BC8N (Imm2, #44) | r²SCANh | heat of formation 0.04 eV per atom
half-Heusler ZrPdSn | r²SCAN+rVV10 | heat of formation -0.87 eV per atom